Simulation summary

BaRh3As2 [C2/m, no. 12] / r2SCAN meta-GGA / bare Drude plasma energy 2.58 eV / minimum unscreened plasma energy over polarizations 1.53 eV / energy of the lowest plasmon mode 12.49 eV / −ε_1/ε_2 at 633 nm 0.18 / solar absorptance at zero transmittance 45 % / visible light transmittance of a 10 nm film 31 %
CaCu2GaGe [Imm2, no. 44], neutral Ge_Cu (5-fold site), 25-atom host supercell / r2SCAN meta-GGA / density of electronic states g(E) within roughly 0.4 eV on either side of the Fermi level 0.311 states/eV per atom
Fe(SeO4)F [P-1, no. 2], 300 K / r²SCAN+U / median free path of the heat carriers 20 nm / median group velocity of heat-carrying phonons 2.7 km s⁻¹ / thermal-conductivity-weighted median phonon lifetime 6.7 ps
Sc4NiRh2Pt [R-3m, no. 166] / r2SCAN meta-GGA / Drude plasma frequency 3.87 eV / RMS Fermi velocity 4.50 ×10⁵ m/s / resistivity–mean free path product (ρλ) 15.8 ×10⁻¹⁶ Ω m² / lowest plasma frequency ω_p 3.71 eV / ħω_p (max) 3.95 eV / product of resistivity and electron mean free path along the most favourable axis 15.6 ×10⁻¹⁶ Ω m²
ordered Sr0.75Ca0.25O [Pm-3m, no. 221] / r2SCAN meta-GGA / electron Fröhlich coupling constant 3.27 / stabilisation energy of the electron polaron 173 meV / electron polaron effective mass 1.1 m₀ / hole polaron coupling constant (Froehlich alpha) 5.33 / hole-polaron binding energy E_b 293 meV / mean longitudinal optical phonon energy 51 meV
Y4N2STe2 [C2/m, no. 12], under uniaxial strain of -0.8% in the [001] direction / HSE06 hybrid DFT / a 13.80 Å / unit cell dimension b 4.007 Å / length of lattice vector c 10.30 Å / ρ 5.168 g cm⁻³ / mean nearest-neighbour (NN) spacing 2.428 Å / shortest Y–neighbor distance in the first coordination shell 2.129 Å
MgZnO2 [P-4m2], temperature: 300 / Boltzmann equation in PET-MAD, on a structure that the potential relaxed and DFT didn't / coherence (tunnelling) conductivity normalised to total κ_L at 300 K (BTE, MLIP force constants) 0.34 % / 4ph share of the total scattering rate of heat-carrying phonons at 300 K (phonon BTE with an ML potential) 5.8 % / Λ at κ_cum/κ_L = 0.5 (MLP-based phonon BTE, 300 K) 77.4 nm / lattice thermal conductivity along the a axis at 300 K from the Boltzmann transport equation with a machine learning interatomic potential 43.98 W/m-K / κ_L along b at 300 K (BTE, MLIP) 43.98 W/m-K / c-axis lattice thermal conductivity at 300 K from the Boltzmann transport equation with a machine-learned potential 31.86 W/m-K
Ce4Rh4Si3 [C2/c] / r2SCAN meta-GGA / silicon 3p occupation number per atom 2.8 / centroid of the occupied Si 3p PDOS (E_F = 0) -2.97 eV
SiC, Ta migration by the interstitial mechanism, 3C, charge +1 / CCSD(T) embedded in RPA+ (remark: r2SCAN's barrier changed by -0.30 eV from the smaller supercell to the larger, so it may not be converged in the cell's size; In r2SCAN, at the lowest form, the triplet lies only +0.33 eV from the closed shell before it relaxes, and it has a path only in the smaller cell; In earlier runs, with the minimum in another orientation, r2SCAN's value in the smaller cell differed from the larger cell's by 0.22 eV; HSE06's gap at that k-point is only 0.28 eV in one structure, and the RPA is unsure at small gaps; this method missed its lab check) / 3D migration barrier 1.33 eV
InBi [P21/m, no. 11], 4:4 superlattice / r2SCAN meta-GGA (remark: doubtful) / density of electronic states g(E) within roughly 0.4 eV on either side of the Fermi level 0.390 states/eV per atom
NiPtGa4 [P4/mmm, no. 123] / r2SCAN meta-GGA / hyperbolic bandwidth 0.00 eV / ⟨ε_2^inter⟩ (800–2500 nm) 33
Cu3B6O12·H2O [Fdd2, no. 43] / r²SCAN+U / hull distance 21 meV per atom / ρ 4.09 g cm⁻³
Sc2FeAuC [P4/mmm, no. 123], at a pressure of 4 GPa / r²SCAN+rVV10 / density of electronic states g(E) within roughly 0.2 eV on either side of the Fermi level 0.592 states/eV per atom
ordered Hf0.25Zr0.75W2 [R3m, no. 160] / r2SCAN meta-GGA / hafnium electric field gradient (V_zz) -0.25 ×10²¹ V/m² / η_Q(Hf) 0.00 / magnitude of C_Q(Hf) 20.7 MHz / highest NQR transition frequency for Hf 4.44 MHz
Co2GeTa4Se12 [C2/m, no. 12] / r²SCAN+rVV10 / cobalt electric field gradient (V_zz) -4.69 ×10²¹ V/m² / η_Q(Co) 0.59 / magnitude of C_Q(Co) 47.6 MHz / highest NQR transition frequency for Co 9.82 MHz / germanium electric field gradient (V_zz) -2.60 ×10²¹ V/m² / η_Q(Ge) 0.65
CsKNaAlH2F4 [I-4m2] / r²SCAN+rVV10 / formation energy from the elements -2.4 eV/atom
Ba3Si2P4 [C2/c, no. 15], 300 K / r²SCAN+rVV10 / 50% thermal conductivity accumulation frequency at 100 nm grain size 54 1/cm / 90% thermal conductivity accumulation frequency at 100 nm grain size 166 1/cm
Cu2HgSiSeTe3 [Cc, no. 9] / r²SCAN-L / density of electronic states g(E) within roughly 0.4 eV on either side of the Fermi level 0.321 states/eV per atom
RbBaAs3 [C2/m, no. 12] / r²SCAN+rVV10 / nearest-neighbour spacing d(As–As) 2.48 Å / first-neighbor distance r(Ba–As) 3.24 Å / first-neighbor distance r(Rb–As) 3.42 Å
Cu3AsSe2S2 [Fmm2, no. 42] / r2SCAN meta-GGA / formation energy from the elements -0.2 eV/atom
TlBr2 [I41/a] / r²SCAN+rVV10 / thallium 6s occupation number per atom 1.6 / normalized first moment of the occupied Tl 6s projected density of states about the VBM -4.09 eV / thallium 6p occupation number per atom 1.1 / bromine 4p occupation number per atom 5.3 / normalized first moment of the occupied Br 4p projected density of states about the VBM -1.40 eV
Cs3Am2Cl8 [P-1] / HSE06 hybrid DFT / calculated band gap E_g 0.2 eV
Ta4CuGaC2 [P-6m2, no. 187] / r2SCAN meta-GGA / Drude plasma frequency 3.19 eV / RMS Fermi velocity 3.63 ×10⁵ m/s / resistivity–mean free path product (ρλ) 19.7 ×10⁻¹⁶ Ω m² / lowest plasma frequency ω_p 2.51 eV / ħω_p (max) 3.48 eV / product of resistivity and electron mean free path along the most favourable axis 16.5 ×10⁻¹⁶ Ω m²
Co(100) [Fm-3m] on an YMg(100) [Pm-3m] substrate / r²SCAN+rVV10 / ideal work of separation 2.98 J/m^2 / minimum interfacial distance 2.58 Å / CPD 1.54 eV